r²SCAN predicts that the (101) facet of ErZnAsO (P4/nmm) (Er termination above ZnO) has an outward relaxation of surface Er atoms relative to the slab center of -0.27 angstrom.

r²SCAN predicts that the (111) facet of Ni2TaGa (Fm-3m) (half a layer of Ga termination above Ni) has an outward relaxation of surface Ga atoms relative to the slab center of -0.25 angstrom.

r²SCAN predicts that the (10-1) surface of Sr2Cu2HfS5 (C2/m) (ending in Cu over S) has an outward relaxation of surface Cu atoms relative to the slab center of -0.35 angstrom.

r²SCAN gives the (100) surface of Y7Au2Te2 (Imm2) (ending in Y7Au2Te2 over Y7Au2Te2) an outward relaxation of surface Au atoms relative to the slab center of -0.20 angstrom.